Computed values

[r2SCAN] MgN2Zn2 (P-3m1), excess electron self-trapped as a small polaron (remark: no self-trapped carrier was found): trapping energy = 0.00 eV
[r²SCAN+rVV10] BeCd4Se5 (I-4), self-localized hole (remark: no self-trapped carrier was found): trapping energy = 0.00 eV
[r²SCAN+rVV10] Ba2Bi2Mg (Cmc21), excess electron self-trapped as a small polaron (remark: no self-trapped carrier was found): trapping energy = 0.00 eV
[r2SCAN] In2O5P (P-1), excess electron self-trapped as a small polaron (remark: no self-trapped carrier was found): trapping energy = 0.00 eV
[r2SCAN] RbOH·H2O (Cmc21), excess electron self-trapped as a small polaron (remark: no self-trapped carrier was found): trapping energy = 0.00 eV
[r2SCAN] Ge3Mg2O8 (C2/m), self-localized hole: trapping energy = 0.92 eV, trap level above the valence band edge = 2.20 eV, lattice distortion energy = 1.28 eV, hopping barrier = 0.41 eV
[r2SCAN] ilmenite-type LiNbO3, self-localized hole: trapping energy = 0.77 eV, trap level above the valence band edge = 2.18 eV, lattice distortion energy = 1.41 eV, hopping barrier = 0.23 eV
[r²SCAN+rVV10] Bi3GaS6 (Cmc21), self-localized hole: trapping energy = 0.10 eV, trap level above the valence band edge = 0.50 eV, lattice distortion energy = 0.40 eV
[r2SCAN] Ca2GeSiN4 (I-4), self-trapped electron: trapping energy = 0.82 eV, depth of the level below the bottom of the conduction band = 2.64 eV, lattice distortion energy = 1.82 eV, hopping barrier = 0.78 eV
[r2SCAN] CdGeN2 (I-42d), excess electron self-trapped as a small polaron (remark: no self-trapped carrier was found): trapping energy = 0.00 eV
[r2SCAN] tetragonal scheelite BiO4V (I41/a), self-localized hole (remark: no self-trapped carrier was found): trapping energy = 0.00 eV